Simulation summary

Q: What does r²SCAN give for orthorhombic La3NiRh2In2Sn in Amm2, orthorhombic?
A: The width of the photon-energy range with hyperbolic dispersion is 0.00 eV and the average imaginary part of the interband relative permittivity (800–2500 nm) is 34.

Task: estimate the r²SCAN result for tetragonal CaAg8In4 in I4/mmm, tetragonal.
Answer: width of the photon-energy range with hyperbolic dispersion 0.00 eV and average imaginary part of the interband relative permittivity (800–2500 nm) 45